DFT results

r2SCAN predicts that rhombohedral Zn3GaAl4 (R-3m, rhombohedral) has a net magnetic moment of 0.00 μB/formula unit.

r2SCAN predicts that rhombohedral Sr3YCoO6 (R-3c, rhombohedral) has a net magnetic moment of 0.00 μB/formula unit.

PBEsol gives hexagonal FeB2 (P6/mmm, hexagonal) a net magnetic moment of 0.60 μB/formula unit.

r2SCAN predicts that trigonal NiCuAl3 (P3m1, trigonal) has a net magnetic moment of 0.00 μB/formula unit.